orthorhombic BaLu4Sn4Se (Pmmn, No. 59)
functional: r²SCAN+rVV10
density: 8.49 g/cm³
formation energy with respect to competing phases: 56 meV/atom
E_coh: 4.72 eV/atom
total DOS at the Fermi energy: 0.38 per eV per atom